Simulation summary

Ta$_{2}$Cr$_{2}$C$_{3}$ (C2/m), +1% biaxial strain in the (010) plane by DFT (r2SCAN) → maximum first-shell Cr–neighbour separation r$_{max}$ 1.989 Å, strain along the (010) plane normal -0.515 %